Calculated properties

[r2SCAN+rVV10] C9H8O4 [P-1]: unit-cell volume = 396.1 Å³, number of atoms in the cell = 42, volume per atom = 9.430 Å³
[r²SCAN] Ba2Ge [Pnma]: cell volume V = 468.5 Å³, number of atoms in the cell = 12
[r2SCAN+rVV10] SrZrSbAsO8 [Cm]: unit cell volume = 362.1 Å³, number of atoms in the cell = 24
[r²SCAN] RbCdAs [P213]: volume of the unit cell (12 atoms) = 386.4 Å³
[r²SCAN] MnInSn [I4mm]: unit cell volume = 131.8 Å³, number of formula units Z = 2, volume per atom = 21.96 Å³
[HSE12s] SrIn [P63/mmc]: unit cell volume = 337.4 Å³, number of atoms in the cell = 8
[r²SCAN] K2NiF4-type Sr2VO4: volume of the unit cell = 182.8 Å³, number of atoms in the cell = 14
[vdW-DF2] NaYO2 [R3m]: volume of the conventional unit cell (hexagonal axes) = 182.6 Å³, number of formula units Z = 3, volume per atom = 15.22 Å³